Ca4Ga6O12(O2) [Cmc21, #36] | HSE06 | total spin moment 0.00 μB per formula unit
TlZr2AsS2 [P-3m1] | r2SCAN | total spin moment 0.00 μB per formula unit